DFT results

amorphous LaAlO3, Cl on O's site, mean over sites, Fermi level at the valence band's top, against Cl2 molecules and O2 molecules by DFT (r2SCAN) (remark: the same calculation in HSE06 failed its lab check; a learned potential made the glass) → formation energy E^f[X^q] at q = +1 0.54 eV, formation energy E^f[X^q] at q = 0 4.40 eV, formation energy E^f[X^q] at q = -1 8.23 eV
amorphous Hf2Si2O5N2, N on O's site, mean over sites, Fermi level at the valence band's top, against N2 molecules and O2 molecules by DFT (r2SCAN) (remark: the same calculation in HSE06 failed its lab check in oxides; a learned potential made the glass) → formation energy E^f[X^q] at q = +1 4.12 eV, formation energy E^f[X^q] at q = 0 4.67 eV, formation energy E^f[X^q] at q = -1 5.24 eV
amorphous O0.6667Si0.3333, point defect Zr_Si, mean of the sampled sites, EF = Ev, relative to elemental Si and ω-Zr by DFT (r2SCAN) (remark: the same calculation in HSE06 failed its lab check; a learned potential made the glass; only 2 of 6 sites gave a value) → formation energy E^f[X^q] at q = +1 -0.72 eV
amorphous WO3, F on O's site, mean over sites, Fermi level at the valence band's top, against F2 molecules and O2 molecules by hybrid DFT (HSE06) (remark: this method failed its lab check; a learned potential made the glass) → formation energy E^f[X^q] at q = +1 -3.73 eV, formation energy E^f[X^q] at q = 0 -0.28 eV
amorphous O0.6Al0.4, point defect Sn_Al, site average, EF − EV = 0, elemental references: α-Sn, fcc Al by DFT (r2SCAN) (remark: the same calculation in HSE06 failed its lab check; a learned potential made the glass) → formation energy E^f[X^q] at q = +1 3.04 eV, formation energy E^f[X^q] at q = 0 5.56 eV, formation energy E^f[X^q] at q = -1 7.75 eV
amorphous O0.6667Zr0.3333, point defect H_i, avg. over sites, EF = 0 at the VBM, H2 molecule reference by hybrid DFT (HSE06) (remark: this method failed its lab check; a learned potential made the glass; the carrier often lies away from the defect) → formation energy E^f[X^q] at q = 0 1.17 eV
amorphous Zr2Al2O7, interstitial H, mean over sites, Fermi level at the valence band's top, against H2 molecules by DFT (r2SCAN) (remark: the same calculation in HSE06 failed its lab check; a learned potential made the glass) → formation energy E^f[X^q] at q = +1 -2.29 eV, formation energy E^f[X^q] at q = 0 1.39 eV, formation energy E^f[X^q] at q = -1 3.47 eV
RbCl (rubidium chloride), Schottky vacancy pair, rock-salt by DFT (r2SCAN) → formation energy with the defects far apart and fully ionised 2.21 eV